DFT results

Task: estimate the PBEsol result for Ge2BiSbS5 in Cm.
Answer: lowest zone-center optical phonon frequency (negative if imaginary) -60.18 cm-1

Q: What does HSE06 give for alpha-osmium tetraphosphide?
A: The calculated direct band gap is 1.789 eV.
When OsP4 (h, triclinic, P-1) is measured, the band gap is 0.6 eV (powder, 450 to 500 K, thermal gap, twice the resistivity activation energy, resistivity vs temperature).

Q: What does r²SCAN give for La4WAs2Te in P2/m?
A: The heat of formation is -0.85 eV atom⁻¹.

Q: What does r²SCAN+rVV10 give for Hg2Br3F in C2/m?
A: The total magnetic moment per atom is 0.00 μ_B/atom.